Compound & Space group & Method & Result \\
\hline
Hf3Si3N8 & R3, No. 146 & PBEsol & unit-cell volume (hexagonal axes) 485.4 Å³; number of atoms in the cell 42 \\
SrGeBr6 & Fm-3m, No. 225 & HSE06 & conventional cell volume (Z = 4) 1343 Å³; volume per atom 41.97 Å³ \\
ordered Mg0.5Zn0.5O & P3m1, No. 156 & LDA & unit cell volume (4 atoms) 45.87 Å³ \\
Ca2VO3 & Immm & r2SCAN+U & unit-cell volume (Z = 2) 155.6 Å³ \\
Y2Pt10AlGa3 & Amm2 & PET-OMAD-S (machine-learned potential) & cell volume V 500.0 Å³; number of formula units Z 2 \\
CdI2-type silicon(IV) sulfide & - & rev-vdW-DF2 & cell volume V (3 atoms) 54.72 Å³ \\
KNaPH & P3m1, No. 156 & r2SCAN+D3(BJ)-ATM & volume of the conventional unit cell 89.64 Å³; number of atoms in the cell 4 \\
Cu3Mn4ThO12 & Im-3 & PBE+U & unit cell volume (40 atoms) 416.0 Å³ \\
Y2PdAg & Fm-3m, No. 225 & PBEsol & unit-cell volume 349.0 Å³; number of atoms in the cell 16; volume per atom 21.82 Å³ \\
InTaS3I & P2_1, No. 4 & r2SCAN+rVV10 & volume of the unit cell 658.8 Å³; number of formula units Z 4 \\
Mo4Al & I4/m, No. 87 & r2SCAN & volume of the unit cell (10 atoms) 154.2 Å³ \\
cadmium germanium diphosphide & R3m, No. 160 & PET-OMat-S (machine-learned potential) & cell volume (hexagonal axes) 286.4 Å³; number of atoms in the cell 12 \\
Li2O & Fm-3m & HSE06 & volume of the conventional unit cell (12 atoms) 95.25 Å³; volume per atom 7.937 Å³ \\
NaNb3Te4O16 & P2_1/m, No. 11 & r2SCAN & unit cell volume 683.0 Å³; number of atoms in the cell 48 \\
GeSb2SeTe3 & R3m, No. 160 & rev-vdW-DF2 & unit-cell volume (hexagonal axes, 21 atoms) 628.1 Å³ \\
BaMgAlSn2 & I-4m2 & HISS & unit cell volume 280.9 Å³; number of atoms in the cell 10 \\